Crystal  Space group  Functional  Remark  Result  experimental value
orthorhombic La3GaSi3  Imm2  r2SCAN meta-GGA  -  ρ 5.52 g/cm3; decomposition energy ΔE_d (compound minus competing phases) 7 meV per atom; cohesive energy E_c 4.89 eV atom⁻¹; density of states at the Fermi level 0.46 per eV per atom  -
tetragonal Al8Si  I4/mmm  r2SCAN meta-GGA  -  ρ 2.88 g/cm3; decomposition energy ΔE_d (compound minus competing phases) 64 meV per atom; cohesive energy E_c 3.65 eV atom⁻¹; density of states at the Fermi level 0.38 per eV per atom  -
monoclinic CaPt3P2F2  C2/m  r2SCAN meta-GGA  -  ρ 8.73 g/cm3; decomposition energy ΔE_d (compound minus competing phases) 180 meV per atom; cohesive energy E_c 5.21 eV atom⁻¹; density of states at the Fermi level 0.29 per eV per atom  -
hcp Ni  -  OFR2  -  ρ 9.35 g/cm3; density of states at the Fermi level 2.03 per eV per atom  Ni (Fm-3m): density = 8.8 g/cm³
orthorhombic Nb2O5  Pmmn  rev-vdW-DF2  -  ρ 4.47 g/cm3; decomposition energy ΔE_d (compound minus competing phases) 22 meV per atom  Nb2O5 (phase not stated): density = 4.5 g/cm³
orthorhombic Hg4MgSe2Te3  Imm2  r2SCAN meta-GGA  -  ρ 6.991 g/cm3; mean NN distance 2.739 Å; unit-cell edge length a 4.539 Å; cell length b 4.546 Å; c 31.48 Å; average of the 4 shortest interatomic distances from the Mg site 2.697 Å  -
rhombohedral Zr3CrCo8  R3m  r2SCAN meta-GGA  -  ρ 8.14 g/cm3  -
amorphous Ge9S20Sb15Te56  -  r²SCAN+rVV10  a learned potential made the glass  mass density 5.13 g/cm3  -
DyAl3C3  P63/mmc  r2SCAN meta-GGA  -  ρ 5.32 g/cm3; decomposition energy ΔE_d (compound minus competing phases) -100 meV per atom  -
Cu2HgTiSe2Te2  C2  r2SCAN meta-GGA  -  ρ 6.275 g/cm3; mean NN distance 2.499 Å; unit-cell edge length a 13.18 Å; cell length b 5.955 Å; c 5.944 Å; interaxial angle β in the conventional cell 116.5 °  -
cubic Laves phase YbRh2  -  r2SCAN meta-GGA  -  ρ 12.1 g/cm3  -
Ta3W2Nb  P4/mmm  r2SCAN meta-GGA  -  ρ 16.14 g/cm3; mean NN distance 2.797 Å; unit-cell edge length a 3.242 Å; c 9.822 Å; average of the 8 shortest interatomic distances from the Nb site 2.865 Å  -